First-principles data

Calculations on the La-Co-In compound LaCoIn₅ (P4/mmm) with r2SCAN yield a cell volume per atom of 23.5 Å^3/atom.
With r2SCAN, we obtain for cesium silver fluoride (Cs₅AgF) (C2/c) a cell volume per atom of 81.2 Å^3/atom.